C<sub>14</sub>H<sub>12</sub>ClIN<sub>2</sub>O<sub>4</sub> [P-1] / r2SCAN+rVV10 / enthalpy of formation: -0.21 eV per atom
NiSe [R-3m], sheet, 1 layer / MACE-MPA-0 (machine-learned potential) (remark: doubtful: it includes the strain energy of another functional's geometry) / enthalpy of formation: -0.26 eV per atom
Zn<sub>16</sub>Hf<sub>7</sub>MoO<sub>32</sub> [C2/m] / r2SCANh / enthalpy of formation: -2.43 eV per atom
U<sub>2</sub>Ru<sub>3</sub>Be [R-3m] / r2SCAN / enthalpy of formation: -0.34 eV per atom